Simulation summary

copper diphosphide (CuP2) in Pna2_1 was studied in DFT (r2SCAN), where its σ_abs/V for a small spherical nanoparticle in water at λ = 400–700 nm equals 17 μm²/μm³ and its σ_abs/V for a small spherical nanoparticle in water at λ = 700–1350 nm equals 8.9 μm²/μm³.